Calculated properties

tetragonal AlNi6Sb in P4/mmm by DFT (r2SCAN) => energy above hull 9 meV/atom, cohesive energy 4.52 eV/atom, states at Fermi level 0.62 per eV per atom, unenhanced Sommerfeld coefficient 11.68 mJ/(mol K²), density 8.85 g/cm³, formation energy with spin-orbit coupling -0.265 eV/atom
tetragonal AgIr2B2 in I4/mmm by DFT (r2SCAN) => energy above hull 102 meV/atom, cohesive energy 6.01 eV/atom, states at Fermi level 0.25 per eV per atom, unenhanced Sommerfeld coefficient 2.90 mJ/(mol K²), density 14.13 g/cm³, formation energy with spin-orbit coupling -0.094 eV/atom
monoclinic ordered SrPt3Sn0.5Si0.5 in C2/m by DFT (r2SCAN) => energy above hull 84 meV/atom, cohesive energy 5.35 eV/atom, states at Fermi level 0.28 per eV per atom, unenhanced Sommerfeld coefficient 3.30 mJ/(mol K²), density 11.48 g/cm³, formation energy with spin-orbit coupling -0.749 eV/atom
orthorhombic HfMnRbS3 in Cmcm by DFT (r2SCAN) => energy above hull 42 meV/atom, cohesive energy 4.72 eV/atom, states at Fermi level 0.21 per eV per atom, unenhanced Sommerfeld coefficient 2.94 mJ/(mol K²), density 4.94 g/cm³, formation energy with spin-orbit coupling -1.517 eV/atom